According to r2SCAN+rVV10, an amorphous solid of 53.5% N, 46.5% Si by atoms, at 2.68 g/cm³ (remark: a learned potential made the glass) has a pressure in the simulation cell of -7.5 GPa.
At the r2SCAN+rVV10 level, non-crystalline N$_{49}$Si$_{46}$B$_5$ (ρ = 2.811 g/cm³) (remark: a learned potential made the glass) shows a pressure in the simulation cell of -2.8 GPa.
At the r2SCAN+rVV10 level, amorphous Si70C17B13 at 2.531 g/cm³ (remark: a learned potential made the glass) shows a pressure in the simulation cell of -0.8 GPa.
At the r2SCAN+rVV10 level, non-crystalline Si$_{43}$C$_{36}$H$_{21}$ (ρ = 2.448 g/cm³) (remark: a learned potential made the glass) shows a pressure in the simulation cell of -3.5 GPa.
At the r2SCAN+rVV10 level, non-crystalline B$_{46}$H$_{29}$C$_{15}$N$_{10}$ (ρ = 2.484 g/cm³) (remark: a learned potential made the glass; the glass is under strong stress) shows a pressure in the simulation cell of 25.1 GPa.